Simulation summary

According to LDA, Rb2AsOF5 [I4mm] has an electron band mass of 0.97 m_e.

At the r2SCAN level, Mn3CoSn8 [P422] (remark: without LO-TO splitting) shows a maximum zone-center phonon frequency (no LO-TO splitting) of 208 cm^-1.

At the HSE06 level, rhombohedral W<sub>2</sub>Si<sub>3</sub>C<sub>5</sub> [R3m, No. 160] shows a formation enthalpy of 0.14 eV/atom.

At the r2SCAN level, AlGa3Se4 [C2] shows a lowest zone-centre optic mode frequency (negative when imaginary) of -102.0 cm^-1, an ε<sub>∞</sub> (isotropic average) of 8.931 and a static refractive index n(0) averaged over directions of 2.989.

At the r2SCAN+rVV10 level, monoclinic Ag<sub>2</sub>Al<sub>2</sub>Te<sub>3</sub>S [C2, No. 5] shows a modulus of elasticity in shear of 17 GPa and a Young modulus of 46 GPa.

According to r2SCAN, monoclinic magnesium palladium telluride MgPd<sub>8</sub>Te<sub>2</sub> [C2/m, No. 12] has an incompressibility of 108 GPa.

According to r2SCAN, hexagonal titanium iridium selenide Ti<sub>6</sub>IrSe<sub>2</sub> [P-62m, No. 189] has a PDOS(E<sub>F</sub>) of titanium 3d orbitals per eV per atom of Ti of 0.70, a PDOS(E<sub>F</sub>) of iridium 5d orbitals per eV per atom of Ir of 0.26 and a PDOS(E<sub>F</sub>) of selenium 4p orbitals per eV per atom of Se of 0.032.

At the PBEsol level, tetragonal Ti<sub>2</sub>Pt<sub>2</sub>NiCuAl<sub>2</sub> [P-4m2, No. 115] (at a pressure of 10 GPa) shows an a of 4.223 Å, a unit cell dimension c of 5.956 Å, a calculated density of 10.35 g/cm³, an average nearest-neighbor distance ⟨d<sub>NN</sub>⟩ of 2.576 Å, a shortest Ti–X distance (X in the first shell) of 2.568 Å and a largest Ti–ligand distance in the first coordination shell of 2.600 Å.

At the r2SCAN level, Pb8Zn(BO3)6 [R-3] (at 300 K) shows a lattice thermal conductivity of 0.71 W/m-K, a κ<sub>L</sub> (isotopically pure) of 0.72 W/m-K, a lattice contribution to the thermal conductivity with 100 nm grains of 0.68 W/m-K, a thermal diffusivity of the lattice of 0.36 mm²/s and an isochoric volumetric heat capacity of 2.01 MJ/(m³ K).

At the r2SCAN+U level, rhombohedral MgV(CO<sub>3</sub>)<sub>2</sub> [R-3, No. 148] shows a formation enthalpy of -2.10 eV/atom.

According to r2SCAN+U, orthorhombic PbMnO(BO<sub>3</sub>) [Pnma, No. 62] (remark: without LO-TO splitting) has a maximum zone-center phonon frequency (no LO-TO splitting) of 1326 cm^-1.

According to r2SCAN, trigonal intermetallic CuAuSn<sub>2</sub> [P-3m1, No. 164] (remark: metallic, and in good metals electrons carry most of the heat) has a B/G of 2.69, a longitudinal elastic wave velocity (v<sub>l</sub>) of 3.65 km s⁻¹, a S-wave velocity V<sub>S</sub> of 1.82 km s⁻¹, a mean sound speed of 2.04 km s⁻¹, a Debye temperature of 221 K and a theoretical minimum κ<sub>L</sub> of 0.54 W/m-K.

At the HSE06 level, skutterudite IrSb<sub>3</sub> shows a calculated energy gap of 0.69 eV.

According to r2SCAN+U+rVV10, NaTiBr4 [P2/m] has an in-plane hole effective mass of 3.0 m_e, a hole DOS effective mass of 8.8 m_e, a valence band effective density of states N<sub>v</sub> at 300 K of 6.6e+20 per cm³, an E(VB) − E(VB−1) in the spin channel of the valence-band maximum of 0.68 eV and an absolute VBM↑–VBM↓ separation of 0.69 eV.

At the PBEsol level, Ba2CaTe3 [P-3m1] shows a stiffness matrix element C13 of 26.27 GPa, a stiffness matrix element C33 of 53.16 GPa, a stiffness matrix element C44 of 28.13 GPa, a Poisson's ratio (Hill) of 0.265, a speed of sound (longitudinal, polycrystalline) of 3.455 km s⁻¹ and a transverse elastic wave velocity in the polycrystal of 1.955 km s⁻¹.

At the r2SCAN level, neutral Ir<sub>Al</sub> in cubic intermetallic LiNbIrAl [F-43m, No. 216] (periodic cell with 32 atoms) (remark: doubtful: the moment doesn't fit the electron count, so bands are partly filled on this k-mesh) shows a net spin magnetisation per cell of 2.889 μ_B and a maximum local spin moment of 1.046 μ_B.

According to r2SCAN, GdZnAsO [P4/nmm] has a modulus of elasticity in shear of 40.7 GPa, a Young modulus of 105 GPa, a Poisson coefficient of 0.29, a calculated density of 7.42 g/cm³, an inverse volume compressibility of 79.3 GPa and an elastic anisotropy (universal index) of 0.98.

At the r2SCAN+rVV10 level, orthorhombic potassium palladium arsenide K<sub>2</sub>PdAs<sub>2</sub> [Cmcm, No. 63] shows an rms displacement u<sub>rms</sub> of K along [100] at T = 298 K of 0.158 Å, a root-mean-square displacement of potassium atoms along b at 298 K of 0.170 Å, an rms displacement of K along c at 298 K of 0.154 Å, an rms displacement u<sub>rms</sub> of Pd along [100] at T = 298 K of 0.156 Å, a root-mean-square displacement of palladium atoms along b at 298 K of 0.119 Å and an rms displacement of Pd along c at 298 K of 0.104 Å.

At the HSE06 level, monoclinic copper bismuth sulfide CuBi<sub>2</sub>S<sub>4</sub> [C2/m, No. 12] shows a volume per atom of 22.9 A^3/atom.

At the r2SCAN shifted to the HSE06 gap level, trigonal Sr<sub>3</sub>P<sub>2</sub>O<sub>2</sub>S<sub>6</sub> [P-3m1, No. 164] shows a refractive index in the long-wavelength limit of 2.04, a high-frequency relative permittivity of 4.18, a 589 nm refractive index of 2.11, an optical birefringence (λ → ∞) of 0.117, a birefringence at 589 nm of 0.143 and a ν<sub>d</sub> of 24.

According to r2SCAN, aluminum dissolved at low concentration in AlB2-type MnB<sub>2</sub> [P6/mmm, No. 191] (remark: it replaces Mn; with a chemical potential of -0.86 eV for the replaced atom) has an impurity solution energy relative to its pure element of 0.68 eV.

According to r2SCAN, amorphous aluminum silicon oxide (Al<sub>0.67</sub>Si<sub>0.33</sub>O<sub>1.665</sub>) (remark: a learned potential made the glass) has a static dielectric constant of 7.025.

At the mBEEF level, CoPtNiGa [P4/nmm] (remark: doubtful: it includes the strain energy of another functional's geometry) shows a formation enthalpy of -0.31 eV/atom.

At the r2SCAN+rVV10 level, monoclinic PbInClF<sub>2</sub> [P2<sub>1</sub>/m, No. 11] shows a splitting of the top two valence bands of 0.58 eV.

According to r2SCAN, orthorhombic intermetallic LaMg<sub>5</sub>Ir<sub>2</sub> [Immm, No. 71] has a C<sub>11</sub> of 106 GPa, a C<sub>12</sub> of 49.5 GPa, a C<sub>13</sub> of 45.3 GPa, a C<sub>22</sub> of 131 GPa, a C<sub>23</sub> of 32.1 GPa and a C<sub>33</sub> of 123 GPa.

At the r2SCAN+U+rVV10 level, tetragonal cadmium iron iodide CdFeI<sub>4</sub> [I-4, No. 82] shows a magnetization M of 0.00 μB/atom.

At the HISS level, trigonal aluminum boride Al<sub>2</sub>B [P-3m1, No. 164] shows a lowest zone-centre optic mode frequency (negative when imaginary) of 103.8 cm^-1.

According to HISS, tetragonal nickel copper telluride NiCuTe [P4/nmm, No. 129] has a density of states within about 0.2 eV of the Fermi energy of 0.297 states/eV per atom.

According to r2SCAN, monoclinic intermetallic La<sub>2</sub>Au [C2/m, No. 12] has a real part of the dielectric function at 633 nm of -14 and an imaginary part of the dielectric function at 633 nm of 20.

At the r2SCAN level, a (001)-oriented surface of monoclinic intermetallic Pd<sub>2</sub>Au [C2/c, No. 15] (4.6 Å thick) shows a density of states within about 0.2 eV of the Fermi energy of 1.641 states/eV per atom.

According to HSE06+D3(BJ), triclinic C<sub>4</sub>H<sub>10</sub>Se [P1, No. 1] has a calculated energy gap of 4.66 eV.

In the lab, WO3 (P21/c) shows a cohesive energy of 2439.8 kJ/mol (enthalpy of atomisation at 298.15 K). According to r2SCAN, cubic WO<sub>3</sub> has a cohesive energy per atom with spin-orbit coupling (SOC) of 6.28 eV/atom.